According to r2SCAN+rVV10, Ir2Si(010) (Pnma) on a HfZrO4(001) (P-1) [baddeleyite (001)] substrate, lattice match 2 has a smallest cross-interface atomic separation of 1.71 Å and an interfacial dipole shift of 0.722 eV.
According to r2SCAN+rVV10, TbAs(100) (Fm-3m) on an InGaAs2(001) (P-4m2) [zincblende (100)] substrate has a smallest cross-interface atomic separation of 3.00 Å and an interfacial dipole shift of -0.53 eV.
According to r2SCAN+rVV10, Y3Al5O12(110) (Ia-3d) on a ZnSe2(110) (Pa-3) substrate has a smallest cross-interface atomic separation of 1.80 Å.
According to r2SCAN+rVV10, Er(10-10) (P63/mmc) on a Si(100) (Fd-3m) substrate has a smallest cross-interface atomic separation of 2.74 Å and an interfacial dipole shift of -0.86 eV.
At the r2SCAN+rVV10 level, PdS(110) (P42/m) on a CuRhO2(10-14) (R-3m) substrate shows a smallest cross-interface atomic separation of 1.61 Å.
At the r2SCAN+rVV10 level, Pm-3m RuAl(100) on R3c ZnSnO3(11-20) shows a smallest cross-interface atomic separation of 1.96 Å and an interfacial dipole shift of -1.53 eV.
According to r2SCAN+rVV10, Nb5Se4(110) (I4/m) on a BaHCl(101) (P4/nmm) substrate has a smallest cross-interface atomic separation of 1.93 Å and an interfacial dipole shift of 0.0812 eV.
According to r2SCAN+rVV10, P63/mmc La(0001) on P63/mmc Sc2O2S(0001) has a smallest cross-interface atomic separation of 2.44 Å and an interfacial dipole shift of 0.38 eV.
According to r2SCAN+rVV10, TaP(001) (I41md) on a ZnS(100) (F-43m) substrate has a smallest cross-interface atomic separation of 2.37 Å.
At the r2SCAN+rVV10 level, Ti2AlN(0001) (P63/mmc) on a GaAsO4(01-12) (P3121) substrate shows a smallest cross-interface atomic separation of 1.97 Å.
According to r2SCAN+rVV10, YSi(001) (Cmcm) on a BeSe(110) (F-43m) substrate has a smallest cross-interface atomic separation of 2.32 Å and an interfacial dipole shift of -1.34 eV.
At the r2SCAN+rVV10 level, SiO2(001) (I-42d) on a CdZnTe2(100) (P-4m2) [zincblende (110)] substrate shows a smallest cross-interface atomic separation of 1.80 Å.
According to r2SCAN+rVV10, Nb(110) (Im-3m) on a ScTaO4(010) (P2/c) substrate has a smallest cross-interface atomic separation of 2.19 Å and an interfacial dipole shift of 0.971 eV.
At the r2SCAN+rVV10 level, MoO2(010) (P21/c) on an Al2O3(0001) (R-3c) substrate shows a smallest cross-interface atomic separation of 1.86 Å and an interfacial dipole shift of 0.174 eV.
At the r2SCAN+rVV10 level, LiC(011) (Immm) on a C(100) (Fd-3m) substrate shows a smallest cross-interface atomic separation of 1.47 Å and an interfacial dipole shift of -3.02 eV.
According to r2SCAN+rVV10, Pm-3m YZn(100) on P-3m1 Pd3P2S8(0001) has a smallest cross-interface atomic separation of 2.19 Å and an interfacial dipole shift of -1.13 eV.